We ran r²SCAN on CuMg5 [C2/m] and found that its imaginary dielectric function ε_2 (interband only) at 0.5 eV is 83, its imaginary dielectric function ε_2 (interband only) at 0.75 eV is 68, its imaginary dielectric function ε_2 (interband only) at 1 eV is 64, its imaginary dielectric function ε_2 (interband only) at 1.25 eV is 53, its imaginary dielectric function ε_2 (interband only) at 1.5 eV is 30 and its imaginary dielectric function ε_2 (interband only) at 2 eV is 12. We ran r²SCAN on Ga2Pt8Ta [C2/m] and found that its imaginary dielectric function ε_2 (interband only) at 0.5 eV is 82, its imaginary dielectric function ε_2 (interband only) at 0.75 eV is 46, its imaginary dielectric function ε_2 (interband only) at 1 eV is 35, its imaginary dielectric function ε_2 (interband only) at 1.25 eV is 30, its imaginary dielectric function ε_2 (interband only) at 1.5 eV is 29 and its imaginary dielectric function ε_2 (interband only) at 2 eV is 26. When Rh2AuAl3 [P4/mmm] is calculated with r²SCAN, the imaginary dielectric function ε_2 (interband only) at 0.5 eV is 51, the imaginary dielectric function ε_2 (interband only) at 0.75 eV is 46, the imaginary dielectric function ε_2 (interband only) at 1 eV is 41, the imaginary dielectric function ε_2 (interband only) at 1.25 eV is 28, the imaginary dielectric function ε_2 (interband only) at 1.5 eV is 22 and the imaginary dielectric function ε_2 (interband only) at 2 eV is 8.5. We ran r²SCAN on Au3Ti2Zn3 [R3m] and found that its imaginary dielectric function ε_2 (interband only) at 3 eV is 20 and its imaginary dielectric function ε_2 (interband only) at 5 eV is 13. When AgLa2Pd4Sb3 [P-4m2] is calculated with r²SCAN, the imaginary dielectric function ε_2 (interband only) at 0.5 eV is 67, the imaginary dielectric function ε_2 (interband only) at 0.75 eV is 33, the imaginary dielectric function ε_2 (interband only) at 1 eV is 19, the imaginary dielectric function ε_2 (interband only) at 1.25 eV is 19, the imaginary dielectric function ε_2 (interband only) at 1.5 eV is 17 and the imaginary dielectric function ε_2 (interband only) at 2 eV is 13. When Ca3Co4Ga4 [I-43m] is calculated with r²SCAN, the imaginary dielectric function ε_2 (interband only) at 3 eV is 12 and the imaginary dielectric function ε_2 (interband only) at 5 eV is 6.1. When GaIn2Mg4 [Immm] is calculated with r²SCAN, the imaginary dielectric function ε_2 (interband only) at 0.5 eV is 61, the imaginary dielectric function ε_2 (interband only) at 0.75 eV is 79, the imaginary dielectric function ε_2 (interband only) at 1 eV is 76, the imaginary dielectric function ε_2 (interband only) at 1.25 eV is 54, the imaginary dielectric function ε_2 (interband only) at 1.5 eV is 60 and the imaginary dielectric function ε_2 (interband only) at 2 eV is 33. When Bi2In2Se5 [P-3m1] is calculated with r2SCAN+rVV10, the imaginary dielectric function ε_2 (interband only) at 0.5 eV is 35, the imaginary dielectric function ε_2 (interband only) at 0.75 eV is 17, the imaginary dielectric function ε_2 (interband only) at 1 eV is 8.5, the imaginary dielectric function ε_2 (interband only) at 1.25 eV is 9.3, the imaginary dielectric function ε_2 (interband only) at 1.5 eV is 12 and the imaginary dielectric function ε_2 (interband only) at 2 eV is 21.